Computed values

| Formula | Space group | System | Functional | Result |
|---|---|---|---|---|
| Ca2LaAu2 | P4/mbm | - | PET-OMat-S (machine-learned potential) | Voigt–Reuss–Hill shear modulus 15.00 GPa; E_Hill 40.34 GPa; elastic stiffness constant C11 60.15 GPa; elastic stiffness constant C12 47.72 GPa; elastic stiffness constant C13 32.16 GPa; elastic stiffness constant C33 52.25 GPa |
| CdI2-type VI2 | - | -1.5% axial strain in the [1-100] direction | r²SCAN+D3(BJ) | calculated energy gap 1.93 eV |